Calculations on CdRbCsBr4 (P2_1/m, #11) with r²SCAN+rVV10 yield an average QTAIM atomic volume of Cs of 40.6 Å^3, an average QTAIM atomic volume of Rb of 29.2 Å^3, an average QTAIM atomic volume of Cd of 20.4 Å^3 and an average QTAIM atomic volume of Br of 43.0 Å^3.

With r2SCAN, we obtain for MgSe2 (R-3m) an average QTAIM atomic volume of Mg of 6.3 Å^3 and an average QTAIM atomic volume of Se of 34.1 Å^3.

Calculations on GdScBr6 (C2) with r²SCAN+rVV10 yield an average QTAIM atomic volume of Gd of 16.9 Å^3, an average QTAIM atomic volume of Sc of 10.3 Å^3 and an average QTAIM atomic volume of Br of 38.6 Å^3.

With r²SCAN+U+rVV10, we obtain for alpha-VTeO<sub>4</sub> (No. 14) an average QTAIM atomic volume of V of 7.5 Å^3, an average QTAIM atomic volume of Te of 16.5 Å^3 and an average QTAIM atomic volume of O of 13.4 Å^3.

Calculations on V<sub>6</sub>FeCo (No. 139) with r2SCAN yield an average QTAIM atomic volume of V of 11.8 Å^3, an average QTAIM atomic volume of Fe of 14.8 Å^3 and an average QTAIM atomic volume of Co of 14.9 Å^3.

With r2SCAN, we obtain for SrIrO<sub>3</sub> (No. 63) an average QTAIM atomic volume of Sr of 14.6 Å^3, an average QTAIM atomic volume of Ir of 12.6 Å^3 and an average QTAIM atomic volume of O of 11.4 Å^3.

With r²SCAN+rVV10, we obtain for RbAgMgS2 (Cmme) an average QTAIM atomic volume of Rb of 28.6 Å^3, an average QTAIM atomic volume of Ag of 23.5 Å^3, an average QTAIM atomic volume of Mg of 6.0 Å^3 and an average QTAIM atomic volume of S of 34.2 Å^3.

Calculations on TlU<sub>2</sub>Se<sub>6</sub> (No. 71) with r²SCAN+rVV10 yield an average QTAIM atomic volume of Tl of 30.7 Å^3, an average QTAIM atomic volume of U of 19.8 Å^3 and an average QTAIM atomic volume of Se of 28.7 Å^3.

Calculations on Rb<sub>3</sub>ScS<sub>3</sub> (No. 12) with r²SCAN+rVV10 yield an average QTAIM atomic volume of Rb of 30.0 Å^3, an average QTAIM atomic volume of Sc of 11.7 Å^3 and an average QTAIM atomic volume of S of 42.4 Å^3.

Calculations on ErCuIn (No. 189) with r2SCAN yield an average QTAIM atomic volume of Er of 16.9 Å^3, an average QTAIM atomic volume of Cu of 19.9 Å^3 and an average QTAIM atomic volume of In of 24.1 Å^3.

With r2SCAN, we obtain for Ca2Mn2C2N (C2/m) an average QTAIM atomic volume of Ca of 13.1 Å^3, an average QTAIM atomic volume of Mn of 10.9 Å^3, an average QTAIM atomic volume of C of 16.8 Å^3 and an average QTAIM atomic volume of N of 13.3 Å^3.

With r²SCAN+rVV10, we obtain for BaAg<sub>2</sub>SbTe<sub>4</sub> (No. 23) an average QTAIM atomic volume of Ag of 24.0 Å^3, an average QTAIM atomic volume of Ba of 28.8 Å^3, an average QTAIM atomic volume of Sb of 27.5 Å^3 and an average QTAIM atomic volume of Te of 40.7 Å^3.

With r2SCAN, we obtain for Nb<sub>4</sub>SnC<sub>2</sub>P (No. 187) an average QTAIM atomic volume of Nb of 13.0 Å^3, an average QTAIM atomic volume of Sn of 24.7 Å^3, an average QTAIM atomic volume of C of 11.7 Å^3 and an average QTAIM atomic volume of P of 18.3 Å^3.

With r2SCAN, we obtain for La2ZnZrO6 (R-3) an average QTAIM atomic volume of La of 18.4 Å^3, an average QTAIM atomic volume of Zn of 8.5 Å^3, an average QTAIM atomic volume of Zr of 9.6 Å^3 and an average QTAIM atomic volume of O of 13.0 Å^3.

With r2SCAN, we obtain for Mg<sub>3</sub>Zn<sub>2</sub>Sn (No. 123) an average QTAIM atomic volume of Mg of 6.8 Å^3, an average QTAIM atomic volume of Zn of 29.5 Å^3 and an average QTAIM atomic volume of Sn of 37.0 Å^3.

Calculations on Ca<sub>2</sub>Ir<sub>3</sub>CuSn<sub>4</sub> (No. 115) with r2SCAN yield an average QTAIM atomic volume of Ca of 14.6 Å^3, an average QTAIM atomic volume of Ir of 28.0 Å^3, an average QTAIM atomic volume of Cu of 16.7 Å^3 and an average QTAIM atomic volume of Sn of 21.3 Å^3.

With r2SCAN, we obtain for BaPd<sub>2</sub>PtIn<sub>4</sub> (No. 166) an average QTAIM atomic volume of Ba of 30.9 Å^3, an average QTAIM atomic volume of Pd of 22.9 Å^3, an average QTAIM atomic volume of Pt of 21.3 Å^3 and an average QTAIM atomic volume of In of 22.5 Å^3.

With r2SCAN, we obtain for TaFeSi (No. 11) an average QTAIM atomic volume of Ta of 14.0 Å^3, an average QTAIM atomic volume of Fe of 11.9 Å^3 and an average QTAIM atomic volume of Si of 15.0 Å^3.

Calculations on CeCu4Al8 (I4/mmm) with r2SCAN yield an average QTAIM atomic volume of Ce of 20.5 Å^3, an average QTAIM atomic volume of Cu of 17.9 Å^3 and an average QTAIM atomic volume of Al of 13.3 Å^3.

Calculations on Ni<sub>2</sub>S (No. 15) with r2SCAN yield an average QTAIM atomic volume of Ni of 11.5 Å^3 and an average QTAIM atomic volume of S of 15.8 Å^3.

Calculations on Tl<sub>3</sub>ScCr<sub>2</sub>Se<sub>6</sub> (No. 12) with r2SCAN yield an average QTAIM atomic volume of Tl of 28.7 Å^3, an average QTAIM atomic volume of Sc of 10.9 Å^3, an average QTAIM atomic volume of Cr of 11.2 Å^3 and an average QTAIM atomic volume of Se of 29.0 Å^3.

With r2SCAN, we obtain for Co2MnGa (P4/mmm) an average QTAIM atomic volume of Co of 12.1 Å^3, an average QTAIM atomic volume of Mn of 10.4 Å^3 and an average QTAIM atomic volume of Ga of 11.5 Å^3.

Calculations on C<sub>2</sub>H<sub>8</sub>MnN<sub>10</sub> (No. 4) with r²SCAN+rVV10 yield an average QTAIM atomic volume of Mn of 9.8 Å^3, an average QTAIM atomic volume of C of 9.8 Å^3, an average QTAIM atomic volume of N of 13.7 Å^3 and an average QTAIM atomic volume of H of 5.1 Å^3.

Calculations on Cs<sub>6</sub>WP<sub>4</sub> (No. 186) with r²SCAN+rVV10 yield an average QTAIM atomic volume of Cs of 39.4 Å^3, an average QTAIM atomic volume of W of 17.8 Å^3 and an average QTAIM atomic volume of P of 38.9 Å^3.